Task: estimate the SCAN result for trigonal cobalt nickel tantalum silicide (Co6NiTa2Si2) [P3m1] (remark: doubtful: it includes the strain energy of another functional's geometry).
Answer: ΔH_f -0.2 eV/atom

Q: What does DFT (r2SCAN) give for Ga and In on each other's sites in InGa7N8 [Cm] (charge: 0)?
A: The total energy change on exchanging the positions of two nearby atoms is -0.40 eV.

Q: What does DFT (PBEsol) give for tetragonal silver cadmium indium selenide (AgCd2InSe4) [I-42m]?
A: The lattice parameter along the a axis is 6.084 Å, the unit cell dimension c is 12.02 Å, the ρ is 5.699 g/cm^3 and the mean nearest-neighbour distance is 2.614 Å.

Task: estimate the rVV10 result for hexagonal AsBa3Na3Sb2 [P-62m].
Answer: lowest q = 0 optical phonon frequency ν_opt (minus sign if imaginary) 66.83 cm⁻¹

Task: estimate the optB88-vdW result for monoclinic In2Na2S6Si [Cc].
Answer: ΔH_f -0.9 eV/atom

Task: estimate the r²SCAN+U result for monoclinic lithium actinium molybdenum oxide (LiAc2MoO6) [P2_1/c].
Answer: effective density of states in the valence band at 300 K 1e+20 cm⁻³, energy offset ΔE to the next same-spin valence band 0.13 eV and ΔE to VB top of opposite spin 1.92 eV

Task: estimate the MACE-MPA-0 (machine-learned potential) result for cubic Ir2O7P2 [Fd-3m].
Answer: polycrystalline longitudinal sound velocity 6.331 km/s, polycrystalline shear wave velocity 3.402 km/s and Debye temperature from elastic wave velocities 512.4 K

Q: What does TM give for the (1 0 0) surface plane of tetragonal LaAg2Sn2 intermetallic [I4/mmm] (9.0 Å thick film) (remark: doubtful)?
A: The DOS within ~0.2 eV of E_F is 0.615 states/eV per atom.

Q: What does Boltzmann equation in r²SCAN give for rhombohedral scandium aluminum tungsten oxide (Sc2Al4WO12) [R-3] (temperature: 300)?
A: The avg. lattice thermal conductivity (LTC) at 300 K with the r2SCAN meta-GGA is 10.7 W/m·K, the lattice thermal conductivity along the least conductive direction at 300 K (BTE, r2SCAN) is 10.52 W/m·K, the lattice thermal conductivity anisotropy ratio κ_max/κ_min at 300 K (BTE, r2SCAN) is 1.04, the average frequency-normalised phonon linewidth at 300 K (Boltzmann transport, r2SCAN) is 1.23 % and the wave-like tunneling fraction of the lattice thermal conductivity at 300 K from the Boltzmann transport equation with r2SCAN is 5.86 %.

Task: estimate the r²SCAN shifted to the HSE06 gap result for Pd2OCl2 [I41/amd].
Answer: refractive index for 589 nm light polarised normal to the c axis 2.42 and refractive index along the c axis at 589 nm 2.69

Q: What does r²SCAN shifted to the HSE06 gap + spin-orbit coupling give for Bi3Mg2Sb3O14 [R-3m]?
A: The long-wavelength refractive index is 2.19, the high-frequency dielectric constant is 4.78, the refractive index n (λ = 589 nm) is 2.27, the double refraction at long wavelengths is 0.013, the birefringence value (Δn) at λ = 589 nm is 0.020 and the Abbe number (ν_d) is 20.

Q: What does HSE06+D3 give for monoclinic lithium yttrium scandium iodide (Li2YScI8) [C2/m]?
A: The calculated band gap E_g is 2.9 eV.